r²SCAN+D3(BJ) run on Zr2SSeTe2 (P3m1), at 1 GPa finished: relative volume change = -3.173 %
r2SCAN meta-GGA run on monoclinic PrSc3(BO3)4, at T = 300 K finished: frequency at 50% cumulative lattice thermal conductivity for 100 nm grains = 104 cm⁻¹, frequency at 90% cumulative lattice thermal conductivity for 100 nm grains = 286 cm⁻¹
HSE06 hybrid DFT run on cubic Y2O3 (Ia-3), germanium substituting for yttrium complexed with an yttrium monovacancy (Ge_{Y}–V_{Y}) (remark: Ge_Y–v_Y(+2) can rearrange into a lower defect; the host may rearrange around Ge_Y–v_Y(+2); a lower state of Ge_Y–v_Y(+2) may be missing; the host may rearrange around v_Y(+1)) finished: Eb (Ge_{Y}^{•} + V_{Y}^{•} -> (Ge_{Y}–V_{Y})^{••}, positive if bound) = 0.94 eV
HSE06 hybrid DFT run on hexagonal GaN, manganese substituting for gallium complexed with tin substituting for gallium (Mn_{Ga}–Sn_{Ga}) finished: Eb (Fermi level at the valence band maximum, positive if bound) = -0.79 eV, Eb (Fermi level in the middle of the gap, positive if bound) = 0.47 eV, Eb (Fermi level at the conduction band minimum, positive if bound) = 0.47 eV, Eb (neutral pair from neutral constituents, positive if bound) = 2.07 eV
r²SCAN+U+rVV10 run on α-VO(SO4), at T = 600 K finished: median heat-carrier speed in the least thermally conductive direction = 2.2 km s⁻¹, median lifetime of heat-carrying phonons along the direction of lowest thermal conductivity = 2.0 ps
r2SCAN meta-GGA run on Y3Rh2 (R-3) finished: elastic constant C15 = 0.3 GPa
r2SCAN meta-GGA run on Sc3Ag4Ge2 (P-62m) finished: σ_abs/V for a small spherical nanoparticle in water at λ = 400–700 nm = 16 μm²/μm³, σ_abs/V for a small spherical nanoparticle in water at λ = 700–1350 nm = 6.2 μm²/μm³
r2SCAN meta-GGA run on LuPd2Si (Pnma) finished: 450 nm reflectance = 48 %, 550 nm reflectance = 52 %, 633 nm reflectance = 52 %, 650 nm reflectance = 51 %
r²SCAN+SOC run on CaMg2P2 (P-3m1) finished: intrinsic carrier concentration at 900 K = 2.1e+15 cm^-3
r2SCAN meta-GGA run on AgAlSi2O6 (C2/c) finished: E_hull = 45 meV atom⁻¹, cohesive energy of the solid = 5.92 eV/atom, density ρ = 3.65 g/cc
r2SCAN meta-GGA run on Cr2PdAu6 (C2/m) finished: elastic shear modulus = 40.8 GPa, Young's modulus (Y) = 112 GPa, Poisson's ratio ν = 0.37, density ρ = 15.4 g/cc, bulk modulus (K) = 144 GPa, universal anisotropy index A^U = 0.71
rMS-RPBEl run on CrSeBr (P3m1), ultrathin sheet, layer count 1 finished: max. atomic spin moment ms = 3.169 μ_B
DD-r²SCANH run on ordered Mg0.6Hg0.4Se (I-4m2), biaxial ε∥ = +1.5%, (001) plane finished: calculated band gap = 1.6 eV
r²SCAN+U shifted to the HSE06 gap run on FeHfSbO6 (P4_2nm) finished: refractive index for 589 nm light polarised normal to the c axis = 2.08, refractive index nc at 589 nm = 2.19
r2SCAN meta-GGA run on Zr2Pd4Au3 (C2/m) finished: elastic constant C44 = 81.3 GPa, elastic constant C55 = 50.1 GPa, elastic constant C66 = 80.0 GPa, elastic constant C15 = 17.9 GPa, elastic constant C25 = -0.5 GPa, elastic constant C35 = -17.0 GPa
GGA-PBEsol run on In2AlGaN3As (Pm) finished: volume per atom = 15 Å³ per atom